Simulation summary

AgCuHgGeSe4 [Ama2] by PET-OMat-S (machine-learned potential) -> bulk modulus 47 GPa